Simulation summary

r2SCAN meta-GGA run on ZnAuMg4 [I422] finished: unscreened Drude ħω_p = 6.73 eV, lowest volume plasmon energy E_p = 10.34 eV, −ε_1/ε_2 at 633 nm = 2.0, solar absorptance of an opaque sample = 16 %, visible light transmittance of a 10 nm film = 26 %, width of the hyperbolic region = 0.00 eV
r2SCAN meta-GGA run on MgRh2P [Pnma] finished: unscreened Drude ħω_p = 3.62 eV, smallest principal value of unscreened ħω_p = 2.55 eV, lowest volume plasmon energy E_p = 20.42 eV, −ε_1/ε_2 at 633 nm = 0.04, solar absorptance of an opaque sample = 47 %, visible light transmittance of a 10 nm film = 32 %
r2SCAN meta-GGA run on Ga2PdHo [Cmcm] finished: unscreened Drude ħω_p = 4.47 eV, smallest principal value of unscreened ħω_p = 4.37 eV, lowest volume plasmon energy E_p = 14.18 eV, −ε_1/ε_2 at 633 nm = 0.10, solar absorptance of an opaque sample = 43 %, visible light transmittance of a 10 nm film = 27 %
r2SCAN meta-GGA run on Au10Pd2Ba [Fmmm] finished: unscreened Drude ħω_p = 4.40 eV, smallest principal value of unscreened ħω_p = 3.82 eV, −ε_1/ε_2 at 633 nm = 0.31, solar absorptance of an opaque sample = 38 %, visible light transmittance of a 10 nm film = 32 %, width of the hyperbolic region = 0.00 eV
r2SCAN meta-GGA run on NiCa3Ge3 [C2/m] finished: unscreened Drude ħω_p = 2.92 eV, smallest principal value of unscreened ħω_p = 2.08 eV, lowest volume plasmon energy E_p = 14.09 eV, solar absorptance of an opaque sample = 55 %, visible light transmittance of a 10 nm film = 31 %, width of the hyperbolic region = 0.02 eV
r2SCAN meta-GGA run on RhMo3Nb4 [Pmmm] finished: unscreened Drude ħω_p = 5.01 eV, smallest principal value of unscreened ħω_p = 4.49 eV, lowest volume plasmon energy E_p = 11.29 eV, −ε_1/ε_2 at 633 nm = 0.42, solar absorptance of an opaque sample = 33 %, visible light transmittance of a 10 nm film = 15 %
r2SCAN meta-GGA run on PtIr2Mg3Y2La [Amm2] finished: unscreened Drude ħω_p = 2.85 eV, smallest principal value of unscreened ħω_p = 2.34 eV, lowest volume plasmon energy E_p = 12.24 eV, −ε_1/ε_2 at 633 nm = 0.15, solar absorptance of an opaque sample = 40 %, visible light transmittance of a 10 nm film = 24 %
r2SCAN meta-GGA run on AlZnNiCo [F-43m] finished: unscreened Drude ħω_p = 4.83 eV, lowest volume plasmon energy E_p = 17.01 eV, −ε_1/ε_2 at 633 nm = 0.40, solar absorptance of an opaque sample = 42 %, visible light transmittance of a 10 nm film = 31 %, average interband ε₂ between 800 and 2500 nm = 24
r2SCAN meta-GGA run on Ag4MgCa3 [P4/mmm] finished: unscreened Drude ħω_p = 5.36 eV, lowest volume plasmon energy E_p = 7.90 eV, −ε_1/ε_2 at 633 nm = 2.1, solar absorptance of an opaque sample = 21 %, visible light transmittance of a 10 nm film = 49 %, width of the hyperbolic region = 0.00 eV
r2SCAN meta-GGA run on SrRh2InSn [P4/nmm] finished: unscreened Drude ħω_p = 4.02 eV, smallest principal value of unscreened ħω_p = 3.75 eV, lowest volume plasmon energy E_p = 12.37 eV, −ε_1/ε_2 at 633 nm = 0.53, solar absorptance of an opaque sample = 38 %, visible light transmittance of a 10 nm film = 33 %
r2SCAN+rVV10 run on HfNTe [Pmmn] finished: unscreened Drude ħω_p = 4.79 eV, smallest principal value of unscreened ħω_p = 0.30 eV, lowest volume plasmon energy E_p = 2.68 eV, spectral width of the transmission window above the plasmon = 0.28 eV, solar absorptance of an opaque sample = 54 %
r2SCAN meta-GGA run on AgTiB [R-3m] finished: unscreened Drude ħω_p = 2.59 eV, smallest principal value of unscreened ħω_p = 2.17 eV, lowest volume plasmon energy E_p = 10.21 eV, −ε_1/ε_2 at 633 nm = 0.67, solar absorptance of an opaque sample = 40 %, visible light transmittance of a 10 nm film = 35 %